Computed values

Ti3Fe3N in Fd-3m, double counting: fixed, bands: r2scan, kelvin: 600 by r2SCAN+DMFT at 600 K with a fixed double counting => magnetic ions' share of the states at the poorer edge of the gap by DMFT, taken as 0 if there is no gap or a wide band sets it 0.00 %
NpPSe in P4/nmm by WC => net moment 1.14 μB/atom
Cu2CoGeSe4 in I-42m by r2SCAN meta-GGA => net moment 0.00 μB/atom
La6Si2Te3S in C2/m by r2SCAN+rVV10 => interband ε2 (0.5 eV) 5.5, interband ε2 (0.75 eV) 3.5, interband ε2 (1 eV) 4.4, interband ε2 (1.25 eV) 8.2, interband ε2 (1.5 eV) 8.8, interband ε2 (2 eV) 6.2
La2Cu4AlGe3 in P-4m2 by r2SCAN meta-GGA => electrons per atom (filled shells, Al 3p) 2.3, band centre from the Fermi level (filled shells, Al 3p) -3.27 eV, electrons per atom (filled shells, Ge 4s) 1.4, band centre from the Fermi level (filled shells, Ge 4s) -8.77 eV, electrons per atom (filled shells, Ge 4p) 3.2, band centre from the Fermi level (filled shells, Ge 4p) -2.94 eV
Pt5Ag3 in R-3m, same cell size and shape as Pt5Pd3 by r2SCAN meta-GGA => phonon-limited resistivity at 300 K 6.6 μΩ cm
Y2MgSe4 in Fd-3m, valence-band holes by HSE06 with spin–orbit coupling => highest power factor over relaxation time (300 K) 6.9 ×10¹⁰ W/(m K² s), highest power factor over relaxation time (600 K) 18 ×10¹⁰ W/(m K² s), highest power factor over relaxation time (900 K) 28 ×10¹⁰ W/(m K² s)
CaCoNiSi2 in I-4m2 by DFT-LDA => density of states within about 0.4 eV of the Fermi level 0.664 states/eV per atom